Q: What does PBEsol give for LiFe2Tl (No. 194)?
A: The conventional cell volume is 119.2 Å³ and the number of atoms in the cell is 8.

Task: estimate the r²SCAN+D3(BJ) result for AsF4 (P1).
Answer: cell volume V (Z = 2) 142.6 Å³ and volume per atom 14.26 Å³

Task: estimate the r2SCAN result for AuUTe (No. 62).
Answer: volume of the conventional unit cell 329.5 Å³ and number of atoms in the cell 12

Q: What does HSEsol give for Zr5Co (No. 123)?
A: The volume of the conventional unit cell (6 atoms) is 120.3 Å³.

Q: What does PBEsol give for Nb4Pb4BiSb3 (I4mm)?
A: The cell volume V is 551.5 Å³ and the number of formula units Z is 2.

Q: What does PBEsol give for Cu3ZnAl2 (No. 71)?
A: The unit cell volume (Z = 4) is 303.9 Å³ and the volume per atom is 12.66 Å³.

Task: estimate the r2SCAN result for CaLaHgAuO4 (No. 10).
Answer: volume of the unit cell (Z = 1) 146.2 Å³

Q: What does r2SCAN give for Ba4Rh3Cu (No. 25)?
A: The conventional cell volume is 241.8 Å³ and the number of atoms in the cell is 8.